Simulation summary

BaS2O6 [R3] by HSE06+D3(BJ) => effective mass of electrons 0.81 m_e
GeP2O6F2 [P-3, No. 147] by mBEEF => effective mass of electrons 0.79 m_e